Calculated properties

Within r2SCANh, Ba8Ca8La8Bi7SbO48 (space group C2/m) is found to have a cell volume (160 atoms) of 2434 Å³.
CaCl6CuY (space group P312, trigonal) was studied in r2SCAN+rVV10, where its cell volume equals 226.8 Å³, its number of formula units Z equals 1 and its volume per atom equals 25.20 Å³.
CdTi (space group R-3m, rhombohedral) was studied in PBEsol, where its cell volume (hexagonal axes) equals 108.8 Å³ and its number of atoms in the cell equals 6.
Within r2SCAN+SOC, A15 Nb3Sb is found to have a cell volume (Z = 2) of 147.2 Å³.